First-principles data

Compound	Symmetry	Case	Functional	Remark	Interaction energy of the pair (negative for attraction) [eV]
Mg3Zn18S9P2Te10	Cm	close pair	r2SCAN+D3(BJ)+SOC	doubtful: it includes the strain energy of another functional's geometry	0.164
PdSi7O16	P1	middle impurity pair	r2SCAN+D3(BJ)-ATM	doubtful: it includes the strain energy of another functional's geometry	0.093